USe2I2 in P-1 | r²SCAN+rVV10 | hull distance: 0.0 meV atom⁻¹ | E_coh per atom: 3.92 eV/atom | density: 6.08 g/cm³ | ΔHf (incl. SOC): -1.042 eV/atom
MgNi2RhB in P4/mmm | r²SCAN | V/N: 12 Å³ per atom
La5B2N6 in C2/m, (111) surface plane | r²SCAN | WF: 1.7 eV
olivine-type Ca2SiS4, (100) surface plane, Ca-terminated, with 2 S beneath, from the bulk band edges | HSE06 | VBM depth below vacuum: 7.1 eV
InGeF5 in Immm | HSE06 | calculated smallest direct gap: 5.18 eV | calculated electronic band gap Eg with SOC included: 4.04 eV
Ti8C5 in R-3m | linear response in r²SCAN | dimensionless e-ph coupling constant: 0.18
VCu2 in P6/mmm | r²SCAN | plasma frequency: 2.34 eV | √⟨v_F²⟩: 3.05 ×10⁵ m/s | electrical resistivity times electron MFP: 28.8 ×10⁻¹⁶ Ω m² | lowest Drude plasma frequency: 1.73 eV | Drude plasma energy (maximum over directions): 2.59 eV | ρλ product along the best axis: 25.0 ×10⁻¹⁶ Ω m²
LaRuPO in P4/nmm | r²SCAN | imaginary part of the interband dielectric function at 3 eV: 7.3 | imaginary part of the interband dielectric function at 5 eV: 5.2
Mg5IrAg in P4/mmm | r²SCAN | g(EF): 0.34 per eV per atom
Sc6Au5Ga in Cmmm | r²SCAN | calculated electronic band gap Eg with SOC included: 0.00 eV
AlxGa1−xAs (x = 0.0625)/AlAs1−xPx (x = 0.0625), coherently strained to (110)-oriented Al0.4375Ga0.5625As | HSE06 + spin-orbit coupling | conduction band offset ΔEc (positive if lower in Al0.0625Ga0.9375As): 0.050 eV | valence band offset ΔEv (positive if lower in AlAs0.9375P0.0625): 0.579 eV | calculated bandgap of Al0.0625Ga0.9375As: 1.358 eV | calculated bandgap of AlAs0.9375P0.0625: 1.987 eV
Ag4Br5F2 in C2/m | r²SCAN+rVV10 | plasma frequency: 1.73 eV | √⟨v_F²⟩: 2.47 ×10⁵ m/s | electrical resistivity times electron MFP: 49.4 ×10⁻¹⁶ Ω m² | lowest Drude plasma frequency: 0.28 eV | Drude plasma energy (maximum over directions): 2.84 eV | ρλ product along the best axis: 20.4 ×10⁻¹⁶ Ω m²